DFT results

Task: estimate the r2SCAN result for the WYN3 (001) surface in P21/m, no. 11 (outermost layer N, subsurface W).
Answer: scalar surface stress ½ Tr f (positive if tensile) 3.5 N/m